Simulation summary

Compound	Symmetry	Functional	r2SCAN+SOC band gap [eV]
C6H16F4N2Si	No. 4	r2SCAN + spin-orbit coupling	7.23
TcLaBaN4	No. 11	r2SCAN + spin-orbit coupling	2.17
CaSrBa2S4	No. 10	r2SCAN + spin-orbit coupling	2.50
C16H11ClOSe	No. 2	r2SCAN + spin-orbit coupling	3.02